Formula, Symmetry, Functional, Result, measured
Mg3W2Al18, "Fd-3m, #227", r2SCAN meta-GGA, distance to the convex hull 0.0 meV/atom; cohesive energy 3.83 eV atom⁻¹; D(E_F) 0.24 per eV per atom; unrenormalized Sommerfeld coefficient γ_0 12.9 mJ/(mol K²); calculated density 3.97 g/cm³; E_form (SOC) -0.101 eV atom⁻¹, -
Zn6InGa2, "P4/mmm, #123", r2SCAN meta-GGA, distance to the convex hull 60 meV/atom; cohesive energy 1.82 eV atom⁻¹; D(E_F) 0.28 per eV per atom; unrenormalized Sommerfeld coefficient γ_0 5.85 mJ/(mol K²); calculated density 7.11 g/cm³, -
EuSc3S6, "P21/m, #11", r2SCAN meta-GGA, distance to the convex hull 53 meV/atom; cohesive energy 5.32 eV atom⁻¹; D(E_F) 0.41 per eV per atom; unrenormalized Sommerfeld coefficient γ_0 9.7 mJ/(mol K²); calculated density 3.83 g/cm³, -
K3LiZn2F9, "P-3m1, #164", r2SCAN meta-GGA, distance to the convex hull 0.0 meV/atom; cohesive energy 3.74 eV atom⁻¹; D(E_F) 0.19 per eV per atom; unrenormalized Sommerfeld coefficient γ_0 6.6 mJ/(mol K²); calculated density 3.71 g/cm³, -
Ir2GaB2, "I4/mmm, #139", r2SCAN meta-GGA, distance to the convex hull 11 meV/atom; cohesive energy 6.21 eV atom⁻¹; D(E_F) 0.34 per eV per atom; unrenormalized Sommerfeld coefficient γ_0 4.05 mJ/(mol K²); calculated density 13.83 g/cm³; E_form (SOC) -0.293 eV atom⁻¹, -
La5Y3, P4/mmm, r2SCAN meta-GGA, distance to the convex hull 8 meV/atom; cohesive energy 3.99 eV atom⁻¹; D(E_F) 0.99 per eV per atom; unrenormalized Sommerfeld coefficient γ_0 18.64 mJ/(mol K²); calculated density 5.46 g/cm³, -
CsRbCd2Sb2, P4mm, r2SCAN+rVV10, distance to the convex hull 4 meV/atom; cohesive energy 2.16 eV atom⁻¹; D(E_F) 0.08 per eV per atom; unrenormalized Sommerfeld coefficient γ_0 1.20 mJ/(mol K²); calculated density 5.44 g/cm³; E_form (SOC) -0.518 eV atom⁻¹, -
Sr2Pt2Ge, "Fdd2, #43", r2SCAN meta-GGA, distance to the convex hull 18 meV/atom; cohesive energy 4.71 eV atom⁻¹; D(E_F) 0.34 per eV per atom; unrenormalized Sommerfeld coefficient γ_0 4.00 mJ/(mol K²); calculated density 8.95 g/cm³; E_form (SOC) -0.909 eV atom⁻¹, -
LaCu6, Pnma, r2SCAN meta-GGA, distance to the convex hull 12 meV/atom; cohesive energy 4.01 eV atom⁻¹; D(E_F) 0.43 per eV per atom; unrenormalized Sommerfeld coefficient γ_0 7.07 mJ/(mol K²); calculated density 8.29 g/cm³, LaCu6 (phase not stated): Sommerfeld coefficient 7.7 mJ/(mol K²)
Ca4Pt2Cu, "R-3m, #166", r2SCAN meta-GGA, distance to the convex hull 67 meV/atom; cohesive energy 4.01 eV atom⁻¹; D(E_F) 0.39 per eV per atom; unrenormalized Sommerfeld coefficient γ_0 6.44 mJ/(mol K²); calculated density 6.06 g/cm³; E_form (SOC) -0.612 eV atom⁻¹, -
SnVSe4, "C2/m, #12", r2SCAN+rVV10, distance to the convex hull 77 meV/atom; cohesive energy 3.77 eV atom⁻¹; D(E_F) 0.57 per eV per atom; unrenormalized Sommerfeld coefficient γ_0 8.04 mJ/(mol K²); calculated density 5.78 g/cm³; E_form (SOC) -0.572 eV atom⁻¹, -
Ti4TaMn5, P4/mmm, r2SCAN meta-GGA, distance to the convex hull 3 meV/atom; cohesive energy 4.41 eV atom⁻¹; D(E_F) 0.71 per eV per atom; unrenormalized Sommerfeld coefficient γ_0 16.8 mJ/(mol K²); calculated density 7.72 g/cm³; E_form (SOC) -0.126 eV atom⁻¹, -